According to DFT-PBEsol, the (0001) face of rhombohedral Fe₄Co₃ (R3̄m) (5.7 Å film) has a net magnetic moment of 2.34 μB/atom. According to DFT-r2SCAN, tetragonal Sc₂Ge (P4/nmm) has a net magnetic moment of 0.03 μB/atom. At the DFT-r2SCAN level, rhombohedral Y₂Fe₁₇C₃ (R3̄m) shows a net magnetic moment of 1.91 μB/atom. According to r2SCAN+rVV10, chalcopyrite zinc germanium arsenide has a net magnetic moment of 0.00 μB/atom. At the r2SCAN+rVV10 level, monoclinic B₂SO₆ (Cc) shows a net magnetic moment of 0.00 μB/atom. At the DFT-PBEsol level, orthorhombic BaGd₂NiO₅ (Immm) shows a net magnetic moment of 1.68 μB/atom. At the r2SCAN+rVV10 level, tetragonal CaZrV₂O₈ (I4̄m2) shows a net magnetic moment of 0.00 μB/atom. At the DFT-r2SCAN level, monoclinic FeCu₆Zn₃ (P2₁/m) shows a net magnetic moment of 0.00 μB/atom. At the DFT-r2SCAN level, hexagonal CeHg₂ (P6/mmm) shows a net magnetic moment of 0.48 μB/atom. At the r2SCAN+U level, monoclinic Rb₂FePu₃O₁₂ (C2/m) shows a net magnetic moment of 0.56 μB/atom. According to DFT-r2SCAN, TiFe5 (Cmmm) has a net magnetic moment of 1.74 μB/atom. At the r2SCAN+U level, tetragonal KPb₂Mg₂V₃O₁₂ (I4₁/acd) shows a net magnetic moment of 0.00 μB/atom. According to DFT-r2SCAN, La12YMg3 (P4/mmm) has a net magnetic moment of 0.00 μB/atom. According to DFT-r2SCAN, K4YNp3O12 (Im-3m) has a net magnetic moment of 0.00 μB/atom. According to r2SCAN+rVV10, cubic NbCu₃Po₄ (P4̄3m) has a net magnetic moment of 0.00 μB/atom. According to Hartree-Fock, Cs2KMoF6 (Fm-3m) has a net magnetic moment of 0.30 μB/atom.